Computed values

compound; space group; theory; result
monoclinic Cs₂I₅Br; Cm; G0W0 with spin-orbit coupling; calculated band gap Eg 3.10 eV
tetragonal CdAgNa₃OF₄; P4mm; hybrid DFT (HSE06); calculated direct gap Eg^dir 2.10 eV